[r2SCAN+U] MnO₂ (space group #162): unit cell volume (Z = 3) = 81.36 Å³, volume per atom = 9.040 Å³
[DFT (r2SCAN)] Ru₈V (space group #139): unit cell volume = 243.7 Å³, number of formula units Z = 2
[HISS] Hg₄SnSe₂Te₃ (space group #160): conventional cell volume (hexagonal axes, 30 atoms) = 796.2 Å³
[DFT-LDA] AlCu₂ScO₄ (space group #164): conventional cell volume = 87.54 Å³, number of formula units Z = 1
[DFT (PBEsol)] GaAl₃Ni₄Ca₂ (space group #21): unit-cell volume = 324.9 Å³, number of formula units Z = 2, volume per atom = 16.25 Å³
[r2SCAN+rVV10] InTl₃Na₂I₆ (space group #12): cell volume = 929.0 Å³, number of formula units Z = 2
[DFT (r2SCAN)] antiperovskite Mn4N (space group Pm-3m): conventional cell volume = 62.70 Å³, number of atoms in the cell = 5
[hybrid DFT (HSE06)] Ni2GeO4 (space group Fd-3m): volume of the conventional unit cell (56 atoms) = 557.1 Å³
[SevenNet-0 (machine-learned potential)] LaScO3 (space group P3m1): unit cell volume = 71.28 Å³, number of atoms in the cell = 5
[r2SCAN+rVV10] Y₃LaSr₄Te₈ (space group #166): unit cell volume (hexagonal axes, 48 atoms) = 1584 Å³
[DFT (r2SCAN)] Co₆Mn₅Ge (space group #164): volume of the unit cell (12 atoms) = 137.6 Å³, volume per atom = 11.47 Å³
[DFT (PBE)] Pd₅Cu₃ (space group #139): unit cell volume (16 atoms) = 226.9 Å³